Computed values

WC gives CaZnF$_{4}$ (I4$_{1}$/a) a formation energy from the elements of -3.38 eV atom⁻¹.
r²SCAN gives LaCuOSe (P4/nmm) a formation energy from the elements of -2.22 eV atom⁻¹.
r²SCAN gives CuAu2TaSe4 (P-42m) a formation energy from the elements of -0.45 eV atom⁻¹.
PET-OMAD-S (machine-learned potential) gives Pt2CuZn (I4/mmm) a formation energy from the elements of -0.37 eV atom⁻¹.
r²SCAN predicts that Sc$_{5}$TiP$_{6}$ (C2/m) has a formation energy from the elements of -1.61 eV atom⁻¹.
r²SCAN+D4 predicts that Li$_{3}$Cu(C$_{6}$H$_{4}$O$_{3}$N)$_{4}$·4H$_{2}$O (P1) has a formation energy from the elements of -0.52 eV atom⁻¹.
r²SCAN+D3 predicts that olivine-type Mg$_{2}$GeSe$_{4}$ has a formation energy from the elements of -1.00 eV atom⁻¹.
r²SCAN+rVV10 gives Cs$_{4}$SrGe$_{3}$Se$_{9}$ (R3) a formation energy from the elements of -1.12 eV atom⁻¹.
PBEsol gives Ti2MoAu (P4/mmm) a formation energy from the elements of -0.38 eV atom⁻¹.
r²SCAN gives InHf$_{3}$N$_{2}$ (P6$_{3}$/mmc) a formation energy from the elements of -1.40 eV atom⁻¹.
r²SCANh gives defect chalcopyrite HgGa$_{2}$Se$_{4}$ (I$\bar{4}$) a formation energy from the elements of -0.64 eV atom⁻¹.
HSE06 predicts that YNb2Ru3 (P4/mmm) (remark: doubtful: it includes the strain energy of another functional's geometry) has a formation energy from the elements of -0.46 eV atom⁻¹.